Computed values

Formula  Symmetry  System  Functional  Lattice parameter a [Å]  Length of lattice vector b [Å]  c-axis length [Å]  ρ [g cm⁻³]  Mean nearest-neighbor separation [Å]  Shortest Li nearest-neighbour distance [Å]
CdLiI3  C2/m  uniaxial strain ε = +0.8% along [100]  HSE06+D3  14.78  4.328  11.96  4.350  2.810  2.844